Calculations on monoclinic NiO12Ru2Sr6 (space group #12) with r2SCAN+U yield a magnetic moment of 0.00 μB/atom.

With r2SCAN meta-GGA, we obtain for K2NpPuN4 (space group P2/m) a magnetic moment of 0.62 μB/atom.

Calculations on tetragonal BaSb2Sn (space group #129) with r2SCAN meta-GGA yield a magnetic moment of 0.00 μB/atom.

With r2SCAN+rVV10, we obtain for monoclinic B10BeC4 (space group #5) a magnetic moment of 0.00 μB/atom.

With SCAN+rVV10, we obtain for tetragonal CaCrMnP2 (space group #119) (-1.5% biaxial strain in the (100) plane) a magnetic moment of 0.73 μB/atom.

With r2SCAN meta-GGA, we obtain for cubic CrGaMnMo (space group #216) a magnetic moment of 1.29 μB/atom.

With r2SCAN meta-GGA, we obtain for monoclinic CuO3Zn2 (space group #15) a magnetic moment of 0.00 μB/atom.

With r2SCAN+U, we obtain for CsFeCr2O8 (space group C2/m) a magnetic moment of 0.00 μB/atom.

With r2SCAN+rVV10, we obtain for monoclinic P8Sr5 (space group #12) a magnetic moment of 0.00 μB/atom.

Calculations on orthorhombic Gd2Mg2O5 (space group #58) with r2SCAN meta-GGA yield a magnetic moment of 0.00 μB/atom.

Calculations on 3R-AgCrO2 with r2SCAN meta-GGA yield a magnetic moment of 0.00 μB/atom.

With r2SCAN meta-GGA, we obtain for monoclinic As2Cu2LaO4Te2 (space group #12) a magnetic moment of 0.00 μB/atom.

Calculations on triclinic HfMnMo2 (space group #1) with r2SCAN meta-GGA (remark: the magnetic order is undecided) yield a magnetic moment of 0.00 μB/atom.

Calculations on cubic BGe7Sc16Se32 (space group #215) with HSEsol yield a magnetic moment of 0.00 μB/atom.

Calculations on Rb3RhCl7 (space group P4/mbm) with r2SCAN+rVV10 yield a magnetic moment of 0.00 μB/atom.

With r2SCAN meta-GGA, we obtain for rhombohedral CoLa2Sr (space group #160) a magnetic moment of 0.09 μB/atom.